Formula, System, Method, Remark, Result
Sn substituting for Ge or Si at the Ge/Si(111) heterointerface, 1.95×10¹⁴ cm⁻², r2SCAN meta-GGA, -, "energy difference ΔE for Ge-site substitution in bulk-like Ge, measured from the main interface site 0.09 eV"
In-doped WSi2(110)/Si(001) interface (In on Si site), 1.12×10¹⁴ cm⁻², HSE06 hybrid DFT, an idealized interface; the same calculation in r2SCAN failed its lab check, "energy difference ΔE for Si-site substitution in bulk-like Si, measured from the main interface site 1.38 eV; energy at the substitutional site in the third Si atomic layer relative to the main interface site 0.72 eV; E(Si site, 1st atomic layer of WSi2) − E(main interface site) 0.00 eV; energy change on moving the impurity from the main interface site to a substitutional site in the first silicon atomic layer 0.11 eV; dopant energy on the Si sublattice deep inside WSi2, relative to the primary interface site 2.31 eV"
Mn in place of Ga or In at the interface of In0.5Ga0.5As on InP(001), 1.43×10¹⁴ per cm², r2SCAN meta-GGA, -, "dopant energy on the Ga sublattice deep inside In0.5Ga0.5As, relative to the primary interface site -0.05 eV"
tin occupying the germanium site at the interface of GaAs grown on (110)-oriented germanium, 1.46×10¹⁴ cm⁻², HSE06 hybrid DFT, -, "energy difference ΔE for Ge-site substitution in bulk-like Ge, measured from the main interface site 0.09 eV; relative energy (Ge site in the 2nd Ge atomic layer vs. main interface site) 0.08 eV; energy change on moving the impurity from the main interface site to a substitutional site in the first germanium atomic layer 0.00 eV"
Fe-on-Ga or Fe-on-In substitutional defect at the interface of In0.25Ga0.75As on (001) GaAs, 1.56×10¹⁴ cm⁻², r2SCAN meta-GGA, -, "dopant energy on the Ga sublattice deep inside GaAs, relative to the primary interface site 0.12 eV; E(Ga site, 7th GaAs atomic layer) − E(main interface site) 0.12 eV; energy relative to the main interface site (Ga site, third atomic layer of GaAs) 0.12 eV; E(Ga site, 1st atomic layer of GaAs) − E(main interface site) 0.08 eV; energy for In-site substitution in the second In0.25Ga0.75As atomic layer with respect to the main interfacial site 0.15 eV; energy for Ga-site substitution in the second In0.25Ga0.75As atomic layer with respect to the main interfacial site 0.00 eV"
C-doped TiSi(101)/Si(001) interface (C on Si site), 1.69×10¹⁴ cm⁻², r2SCAN meta-GGA, another sort of site lies lower; a lone dopant may differ; an idealized interface; this method failed its lab check, "energy difference ΔE for Si-site substitution in bulk-like Si, measured from the main interface site 0.17 eV; energy change on moving the dopant from the main interface site to the Si lattice site in the seventh atomic layer on the Si side 0.13 eV; energy at the substitutional site in the third Si atomic layer relative to the main interface site 0.09 eV; relative energy (Si site in the 2nd Si atomic layer vs. main interface site) 0.00 eV; energy change on moving the impurity from the main interface site to a substitutional site in the first silicon atomic layer 0.89 eV; E(Si site, 1st atomic layer of TiSi) − E(main interface site) 0.26 eV"
"substitutional boron on the Si site at the CoSi2(111)/Si(111) interface, type-B orientation", 1.95×10¹⁴ cm⁻², r2SCAN meta-GGA, another sort of site lies lower; the contact is strongly strained; a lone dopant may differ; an idealized interface; this method failed its lab check, "energy difference ΔE for Si-site substitution in bulk-like Si, measured from the main interface site 0.18 eV; energy at the substitutional site in the sixth Si atomic layer relative to the main interface site 0.13 eV; energy at the substitutional site in the third Si atomic layer relative to the main interface site 0.00 eV; relative energy (Si site in the 2nd Si atomic layer vs. main interface site) 0.13 eV; energy change on moving the impurity from the main interface site to a substitutional site in the first silicon atomic layer 0.36 eV; E(Si site, 1st atomic layer of CoSi2) − E(main interface site) 0.41 eV"